DFT results

DFT-r2SCAN predicts that ZrTi2Ir2In3 intermetallic [Amm2] has a Zr 4d partial density of states at the Fermi level per eV per Zr atom of 0.44, a Ti 3d partial density of states at the Fermi level per eV per Ti atom of 0.46, an Ir 5d partial density of states at the Fermi level per eV per Ir atom of 0.12, an In 5s partial density of states at the Fermi level per eV per In atom of 0.015 and an In 5p partial density of states at the Fermi level per eV per In atom of 0.12.
DFT-r2SCAN predicts that VCo2Cu intermetallic [Fm-3m] has a V 3d partial density of states at the Fermi level per eV per V atom of 0.56, a Co 3d partial density of states at the Fermi level per eV per Co atom of 0.57 and a Cu 3d partial density of states at the Fermi level per eV per Cu atom of 0.23.
DFT-r2SCAN predicts that RhIrZn2 intermetallic [Cm] has a Rh 4d partial density of states at the Fermi level per eV per Rh atom of 0.38, an Ir 5d partial density of states at the Fermi level per eV per Ir atom of 0.43 and a Zn 3d partial density of states at the Fermi level per eV per Zn atom of 0.011.
DFT-r2SCAN gives Y12Co6In intermetallic [Im-3] an Y 4d partial density of states at the Fermi level per eV per Y atom of 0.65, a Co 3d partial density of states at the Fermi level per eV per Co atom of 0.67, an In 5s partial density of states at the Fermi level per eV per In atom of 0.006 and an In 5p partial density of states at the Fermi level per eV per In atom of 0.31.
DFT-r2SCAN predicts that Mg2TaNbN4 (magnesium tantalum niobium nitride) [P2/m] has a Ta 5d partial density of states at the Fermi level per eV per Ta atom of 0.59, a Nb 4d partial density of states at the Fermi level per eV per Nb atom of 0.91 and a N 2p partial density of states at the Fermi level per eV per N atom of 0.15.
DFT-r2SCAN gives Mo4BeB3 (molybdenum beryllium boride) [Pmm2] a Mo 4d partial density of states at the Fermi level per eV per Mo atom of 0.69 and a B 2p partial density of states at the Fermi level per eV per B atom of 0.093.
DFT-r2SCAN gives Ag3Zn12Al intermetallic [P4/mmm] an Ag 4d partial density of states at the Fermi level per eV per Ag atom of 0.056, a Zn 3d partial density of states at the Fermi level per eV per Zn atom of 0.009 and an Al 3p partial density of states at the Fermi level per eV per Al atom of 0.31.
DFT-r2SCAN gives Li2AuSn [F-43m] an Au 5d partial density of states at the Fermi level per eV per Au atom of 0.097, a Sn 5s partial density of states at the Fermi level per eV per Sn atom of 0.034 and a Sn 5p partial density of states at the Fermi level per eV per Sn atom of 0.65.
DFT-r2SCAN gives La5NiPb3 [P63/mcm] a La 5d partial density of states at the Fermi level per eV per La atom of 1.00, a La 4f partial density of states at the Fermi level per eV per La atom of 0.079, a Ni 3d partial density of states at the Fermi level per eV per Ni atom of 0.30, a Pb 6s partial density of states at the Fermi level per eV per Pb atom of 0.014 and a Pb 6p partial density of states at the Fermi level per eV per Pb atom of 0.26.
r2SCAN+rVV10 predicts that Cu2ZrTe3 [P21/m] has a Cu 3d partial density of states at the Fermi level per eV per Cu atom of 0.023, a Zr 4d partial density of states at the Fermi level per eV per Zr atom of 0.11, a Te 5s partial density of states at the Fermi level per eV per Te atom of 0.00 and a Te 5p partial density of states at the Fermi level per eV per Te atom of 0.035.
DFT-r2SCAN predicts that Nb3Fe5Co3Al intermetallic [P3m1] has a Nb 4d partial density of states at the Fermi level per eV per Nb atom of 1.42, a Fe 3d partial density of states at the Fermi level per eV per Fe atom of 0.52, a Co 3d partial density of states at the Fermi level per eV per Co atom of 1.15 and an Al 3p partial density of states at the Fermi level per eV per Al atom of 0.26.
DFT-r2SCAN gives BaAgZnGe2 [I-4m2] a Ba 5d partial density of states at the Fermi level per eV per Ba atom of 0.33, an Ag 4d partial density of states at the Fermi level per eV per Ag atom of 0.074, a Zn 3d partial density of states at the Fermi level per eV per Zn atom of 0.010, a Ge 4s partial density of states at the Fermi level per eV per Ge atom of 0.026 and a Ge 4p partial density of states at the Fermi level per eV per Ge atom of 0.40.
DFT-r2SCAN predicts that Zr2Ti3Ir intermetallic [R-3m] has a Zr 4d partial density of states at the Fermi level per eV per Zr atom of 0.72, a Ti 3d partial density of states at the Fermi level per eV per Ti atom of 1.29 and an Ir 5d partial density of states at the Fermi level per eV per Ir atom of 0.12.
DFT-r2SCAN predicts that Mo2CrRh9 intermetallic [P4/mmm] has a Mo 4d partial density of states at the Fermi level per eV per Mo atom of 0.59, a Cr 3d partial density of states at the Fermi level per eV per Cr atom of 1.25 and a Rh 4d partial density of states at the Fermi level per eV per Rh atom of 0.64.
DFT-r2SCAN predicts that SrFeZr2N4 (strontium iron zirconium nitride) [Cmcm] has a Sr 4d partial density of states at the Fermi level per eV per Sr atom of 0.085, a Fe 3d partial density of states at the Fermi level per eV per Fe atom of 0.82, a Zr 4d partial density of states at the Fermi level per eV per Zr atom of 0.40 and a N 2p partial density of states at the Fermi level per eV per N atom of 0.098.
DFT-r2SCAN gives La2Fe2Ge2N [C2/m] a La 5d partial density of states at the Fermi level per eV per La atom of 0.49, a La 4f partial density of states at the Fermi level per eV per La atom of 0.054, a Fe 3d partial density of states at the Fermi level per eV per Fe atom of 0.48, a Ge 4s partial density of states at the Fermi level per eV per Ge atom of 0.011, a Ge 4p partial density of states at the Fermi level per eV per Ge atom of 0.17 and a N 2p partial density of states at the Fermi level per eV per N atom of 0.058.
DFT-r2SCAN predicts that LaTa2Fe9 [R-3m] has a La 5d partial density of states at the Fermi level per eV per La atom of 0.31, a La 4f partial density of states at the Fermi level per eV per La atom of 0.052, a Ta 5d partial density of states at the Fermi level per eV per Ta atom of 0.79 and a Fe 3d partial density of states at the Fermi level per eV per Fe atom of 0.49.
DFT-r2SCAN predicts that In7Ga2Sn2 intermetallic [C2/m] has an In 5s partial density of states at the Fermi level per eV per In atom of 0.11, an In 5p partial density of states at the Fermi level per eV per In atom of 0.27, a Ga 4s partial density of states at the Fermi level per eV per Ga atom of 0.11, a Ga 4p partial density of states at the Fermi level per eV per Ga atom of 0.28, a Sn 5s partial density of states at the Fermi level per eV per Sn atom of 0.079 and a Sn 5p partial density of states at the Fermi level per eV per Sn atom of 0.37.
DFT-r2SCAN gives VIr7 intermetallic [Fm-3m] a V 3d partial density of states at the Fermi level per eV per V atom of 1.00 and an Ir 5d partial density of states at the Fermi level per eV per Ir atom of 0.56.
DFT-r2SCAN predicts that La5Fe2 [C2/c] has a La 5d partial density of states at the Fermi level per eV per La atom of 0.86, a La 4f partial density of states at the Fermi level per eV per La atom of 0.097 and a Fe 3d partial density of states at the Fermi level per eV per Fe atom of 0.96.
DFT-r2SCAN gives LaRhIrGe2 (lanthanum rhodium iridium germanide) [I-4m2] a La 5d partial density of states at the Fermi level per eV per La atom of 0.55, a La 4f partial density of states at the Fermi level per eV per La atom of 0.085, a Rh 4d partial density of states at the Fermi level per eV per Rh atom of 0.30, an Ir 5d partial density of states at the Fermi level per eV per Ir atom of 0.29, a Ge 4s partial density of states at the Fermi level per eV per Ge atom of 0.028 and a Ge 4p partial density of states at the Fermi level per eV per Ge atom of 0.18.